ZrNb4 in C2/m was studied in DFT (PBEsol), where its bulk modulus K equals 156 GPa.
RuPdCa2O6 in C2/m was studied in DFT (r2SCAN), where its C46 equals -14.3 GPa.
SnMg3N in Pm-3m was studied in DFT (r2SCAN), where its C_abs/V of a small sphere in water (400–700 nm) equals 18 μm²/μm³ and its C_abs/V of a small sphere in water (700–1350 nm) equals 15 μm²/μm³.
Li8Rh4O11 in P1 was studied in DFT (r2SCAN), where its formation energy from the elements equals -1.5 eV/atom.